Simulation summary

G₀W₀@HSE06 with spin-orbit coupling predicts that InSb2Se3 (space group P-3m1) has an E_inv (G0W0, negative for inverted bands) of -0.12 eV, an energy margin of the class assignment at the G0W0 level of 0.12 eV and a lasting inversion energy from one-shot GW of 0.00 eV.